r2SCAN predicts that CaLaAl$_{2}$ (space group Amm2) has a reflectance at a wavelength of 450 nm of 56 %, a reflectance at a wavelength of 550 nm of 55 %, a reflectance at a wavelength of 633 nm of 50 % and a reflectance at a wavelength of 650 nm of 52 %.

r2SCAN predicts that ScPdAl$_{4}$ (space group Cmcm) has a reflectance at a wavelength of 450 nm of 62 %, a reflectance at a wavelength of 550 nm of 61 %, a reflectance at a wavelength of 633 nm of 60 % and a reflectance at a wavelength of 650 nm of 60 %.

r²SCAN+rVV10 predicts that Ca4YSe5 (space group I4/mmm) has a reflectance at a wavelength of 450 nm of 16 %, a reflectance at a wavelength of 550 nm of 11 %, a reflectance at a wavelength of 633 nm of 9 % and a reflectance at a wavelength of 650 nm of 8 %.

r2SCAN predicts that Cu$_{2}$TiSb (space group P4/mmm) has a reflectance at a wavelength of 450 nm of 46 %, a reflectance at a wavelength of 550 nm of 43 %, a reflectance at a wavelength of 633 nm of 48 % and a reflectance at a wavelength of 650 nm of 48 %.